hexagonal GaInO3 by SevenNet-l3i5+D3(BJ) (machine-learned potential) => conventional cell volume (10 atoms) 117.9 Å³
RbCu2Al3O6 (rubidium copper aluminum oxide) [#166] by r2SCAN => conventional cell volume (hexagonal axes, Z = 3) 384.5 Å³
pyrochlore lutetium titanate by r2SCAN+D3(BJ)+SOC => cell volume 991.0 Å³, number of formula units Z 8
W6Ni8Be15 intermetallic [#225] by r2SCAN => volume of the conventional unit cell 1132 Å³, number of formula units Z 4
SnCs2Br3I3 [#160] by PBEsol => conventional cell volume (hexagonal axes) 1069 Å³, number of atoms in the cell 27, volume per atom 39.59 Å³
ZrTaC2 (zirconium tantalum carbide) [#166] by SevenNet-0 (machine-learned potential) => cell volume V (hexagonal axes) 145.2 Å³, number of atoms in the cell 12, volume per atom 12.10 Å³
La8P4S3 [#12] by HSE06 => unit cell volume 841.4 Å³, number of formula units Z 2, volume per atom 28.05 Å³
NbYCS [#160] by PET-OMat-S (machine-learned potential) => volume of the unit cell (hexagonal axes, Z = 3) 191.4 Å³
Na4P4O8N4H4·2H2O [C2/c] by r2SCAN => unit cell volume (120 atoms) 1277 Å³, volume per atom 10.64 Å³
Lu4S [R-3m] by PBEsol => volume of the unit cell (hexagonal axes) 373.6 Å³, number of formula units Z 3
Pt4GeSi3 [#160] by SevenNet-l3i5 (machine-learned potential) => unit cell volume (hexagonal axes) 368.9 Å³, number of atoms in the cell 24, volume per atom 15.37 Å³
Fe3Al3Si2 [Pnna] by r2SCAN => volume of the unit cell (32 atoms) 398.7 Å³
Cs3TaNb2O9 [P4mm] by LDA => unit cell volume 252.8 Å³, number of formula units Z 1
Pb2Cl3F [#65] by HSE06 => unit cell volume (Z = 4) 679.7 Å³
WMoO6 (tungsten molybdenum oxide) [#143] by r2SCAN => unit cell volume 358.8 Å³, number of atoms in the cell 24
LiBaSb (lithium barium antimonide) [#129] by r2SCAN => unit cell volume 187.4 Å³, number of formula units Z 2